With optPBE-vdW, we obtain for H6Mg2Sr (No. 162) ((11-20) plane strained biaxially by -0.75%) a lowest ω_opt(Γ) (< 0 if imaginary) of 112.5 cm^-1.

Calculations on PtV5 (No. 65) with SevenNet-l3i5 (machine-learned potential) yield a lowest ω_opt(Γ) (< 0 if imaginary) of 73.39 cm^-1.

With rVV10, we obtain for 1T-Se2Sn (+4.5% uniaxial strain parallel to [11-20]) a lowest ω_opt(Γ) (< 0 if imaginary) of 107.7 cm^-1.

Calculations on F6GaInKNa (No. 216) ([001], [110] shear strain component = +1.5%) with GGA-PBEsol yield a lowest ω_opt(Γ) (< 0 if imaginary) of -27.15 cm^-1.

With PET-OMat-S+D3(BJ) (machine-learned potential), we obtain for MgZnSnO4 (Imma) a lowest ω_opt(Γ) (< 0 if imaginary) of 109.3 cm^-1, a mean κ_lat (T = 300 K) of 18.01 W/(m K) and an isotopically pure lattice thermal conductivity κ_pure at 300 K, averaged over x, y and z of 18.67 W/(m K).

With HSE, we obtain for OV (No. 129) ([100], [001] shear strain component = +0.75%) (remark: doubtful: the cell may not be fully relaxed) a lowest ω_opt(Γ) (< 0 if imaginary) of 36.74 cm^-1.

With GGA-PBEsol, we obtain for TaWAu8 (Cmmm) a lowest ω_opt(Γ) (< 0 if imaginary) of 47.33 cm^-1.

Calculations on BaO6PbW (No. 149) with GGA-PBEsol yield a lowest ω_opt(Γ) (< 0 if imaginary) of 29.03 cm^-1, a relative permittivity ε_r (electronic contribution, averaged over directions) of 5.074 and a long-wavelength index of refraction (isotropic average) of 2.253.